DFT results

r2SCAN+rVV10 predicts that orthorhombic AlInS₃ (Cmc2₁, #36) has a vibrational entropy (50 K) of 14.5 J/(mol K), a vibrational entropy (100 K) of 43.0 J/(mol K), a vibrational entropy (200 K) of 97.5 J/(mol K), a vibrational entropy (298 K) of 139.5 J/(mol K), a vibrational entropy (600 K) of 221.0 J/(mol K) and a vibrational entropy (1000 K) of 283.5 J/(mol K).

DFT (r2SCAN) predicts that cubic Mn₂₃Th₆ (Fm3̄m, #225) has an energy above hull of 0.0 meV/atom, a cohesive energy of 3.83 eV/atom, a states at Fermi level of 0.55 per eV per atom, an unenhanced Sommerfeld coefficient of 38.0 mJ/(mol K²), a density of 8.30 g/cm³ and a formation energy with spin-orbit coupling of -0.047 eV/atom.

DFT (r2SCAN) gives orthorhombic AgTaZr₂ (Pmmm, #47) an energy above hull of 94 meV/atom, a cohesive energy of 5.53 eV/atom, a states at Fermi level of 0.80 per eV per atom, an unenhanced Sommerfeld coefficient of 7.56 mJ/(mol K²), a density of 9.59 g/cm³ and a formation energy with spin-orbit coupling of 0.017 eV/atom.

PET-OMAD-S (machine-learned potential) gives monoclinic AlGaS₃ (Cc, #9) a mean linear thermal expansion coefficient at 300 K of 4.593 10⁻⁶/K, a mean Grüneisen parameter at 300 K of 0.261, a heat capacity at constant pressure at 300 K of 108.45 J/(mol K) and an entropy at 298.15 K of 133.35 J/(mol K).

DFT (r2SCAN) predicts that Sc3Ag2Al4 (C2/m) has an energy above hull of 25 meV/atom, a cohesive energy of 4.01 eV/atom, a states at Fermi level of 0.61 per eV per atom, an unenhanced Sommerfeld coefficient of 12.87 mJ/(mol K²) and a density of 4.53 g/cm³.

PBEsol+DMFT gives tetragonal CuIr₆Fe (P4/mmm, #123) (-3.6% uniaxial strain along [110]) an electronic heat capacity coefficient γ of 32.616 mJ/(mol K²).

r2SCAN+rVV10 gives hexagonal TlCu(CO₃)(OH) (P6₃/m, #176) a vibrational entropy (50 K) of 28.8 J/(mol K), a vibrational entropy (100 K) of 68.0 J/(mol K), a vibrational entropy (200 K) of 129.6 J/(mol K), a vibrational entropy (298 K) of 177.6 J/(mol K), a vibrational entropy (600 K) of 281.6 J/(mol K) and a vibrational entropy (1000 K) of 369.6 J/(mol K).

PBEsol+DMFT predicts that Nb2In (I4/mmm) has an electronic heat capacity coefficient γ of 6.222 mJ/(mol K²).